Calculated properties

Crystal	Symmetry	Case	Functional	Remark	Result
Ti4Hf2Ir4Co2AlGa3	Fmm2	-	r²SCAN	-	ρ_calc 11.67 g/cc; ⟨d_NN⟩ 2.636 angstrom; a-axis lattice constant 7.916 angstrom; b-axis lattice constant 7.937 angstrom; average distance d_avg from Al to the 13 nearest atoms 2.802 angstrom; average distance d_avg from Ga to the 13 nearest atoms 2.811 angstrom
Mg2Nb2CSe2Cl2	No. 164	-	optB86b-vdW	-	formation energy -1.23 eV/atom
C18H20MnN4O6S2	P-1	-	r²SCAN+rVV10	-	on-site magnetic moment m_Mn 4.12 μ_B
(001)-oriented Ge3SeS2 surface	No. 11	S-terminated, with Ge beneath, from the bulk band edges	HSE06	-	surface electron affinity χ 4.37 eV
Ni5Au	No. 65	-	r²SCAN	-	d_NN(Ni–Ni) 2.43 angstrom; d_NN(Ni–Au) 2.55 angstrom
(10-4)-oriented Li11Nb12O36 surface	No. 1	-	r²SCAN	-	surface energy per unit area 0.76 J m⁻²
SiGe3N4O2	No. 1	-	PBEsol	-	static ε_r 7.2
FeTiTe	F-43m	-	r²SCAN + SOC	The undoped crystal's own electrons and holes change the coefficient by 10 μV/K or more up to 10¹⁸ per cm³ at 900 K, and the second set's often at heavier doping and lower temperature too. Those values hang on the gap, and on giving electrons and holes the same relaxation time. r2SCAN usually makes a gap too narrow	intrinsic charge-carrier density (n_i, 900 K) 2.6e+17 cm^-3
C49 HfSi2	Cmcm	(010) surface, ending in Si over Hf	r²SCAN	-	surface energy per unit area 1.83 J m⁻²
TiVW2	No. 65	-	PBEsol	-	lowest zone-center optical phonon frequency (negative if imaginary) 81.84 cm^-1; electron-phonon mass enhancement parameter λ 0.659; electron mean free path at 300 K 4.441 nm
Pd2O3	No. 10	-	r²SCAN	-	ρ_calc 7.72 g/cc; atomization energy per atom 3.86 eV/atom; N(E_F) 0.084 per eV per atom
Ca2Ru7B8	P42/m	-	r²SCAN	-	Drude plasma energy ħΩ_p 1.94 eV; square root of the mean-square Fermi velocity 2.46 ×10⁵ m/s; ρλ 35.1 ×10⁻¹⁶ Ω m²; smallest intraband plasma frequency 1.82 eV; maximum Drude plasma frequency 2.16 eV; product of resistivity and electron mean free path along the most favourable axis 28.7 ×10⁻¹⁶ Ω m²
BaMg2O3	Immm	-	r²SCAN	-	hull distance 46 meV per atom; atomization energy per atom 5.19 eV/atom; ρ_calc 4.90 g/cc
BiSbTe3	No. 10	point defect N_Te, defect on 2n (0.28, 0.5, 0.36), at its most favourable allowed chemical potentials	r²SCAN+rVV10 with HSE06 band edges	-	formation energy at the VBM for charge state +1 3.94 eV; formation energy at the VBM for charge state 0 3.30 eV; formation energy at the VBM for charge state -1 3.30 eV
2H-MoSe2	No. 194	point defect N_Se, growth conditions giving the lowest defect formation energy	r²SCAN+rVV10 with HSE06 band edges	-	formation energy at the VBM for charge state 0 1.59 eV; formation energy at the VBM for charge state -1 1.86 eV
Co2SeS3	No. 164	-	r²SCAN+rVV10	-	interband ε_2 at 3 eV 13; interband ε_2 at 5 eV 6.2
SrSnBi	No. 8	-	r²SCAN+rVV10	-	Sr 4d contribution to N(E_F) in states per eV per Sr atom 0.14; Sn 5s contribution to N(E_F) in states per eV per Sn atom 0.012; Sn 5p contribution to N(E_F) in states per eV per Sn atom 0.28; Bi 6s contribution to N(E_F) in states per eV per Bi atom 0.016; Bi 6p contribution to N(E_F) in states per eV per Bi atom 0.22
Y3Si5/Ge(100) Schottky junction	-	-	r²SCAN	-	specific interface energy γ_i -0.02 J m⁻²
BaGe2O5	Cmce	-	r²SCAN	-	percent change in lattice parameter a per 1% change in volume 0.18; percentage b-axis strain at 1% volumetric strain 0.23; percent c-axis strain at 1% volumetric strain 0.59
86SnO2-7.5In2O3-6.5SiO2 glass (mol%)	-	-	r²SCAN+rVV10	a learned potential made the glass	harmonic lattice specific heat C_V at 500 K 0.451 J/(g K); harmonic lattice specific heat C_V at 600 K 0.467 J/(g K)
Y2SeS2	No. 71	-	r²SCAN+rVV10 and r²SCAN	-	Fröhlich α (electrons) 1.41; polaron binding energy for electrons 53 meV; electron polaron effective mass 0.62 m0; Fröhlich α (holes) 1.76; hole-polaron binding energy E_b 66 meV; effective mass of the hole polaron 1.0 m0
Sn2Si3	No. 119	-	GAM	-	formation energy 0.20 eV/atom
Ba11Sr3	No. 12	point defect Ca_Sr (12-fold site), on 1 of 6 sublattice sites	r²SCAN+SOC	-	density of states within about 0.4 eV of the Fermi energy 1.720 states/eV per atom
Cd2Zn2Te3Se	No. 5	-	HSE06	-	ε_∞ 7.00; real part of the refractive index 2.65; birefringence 0.026; electronic zero-frequency reflectivity R(0) 0.204; α_e 37.7 Å³ per formula unit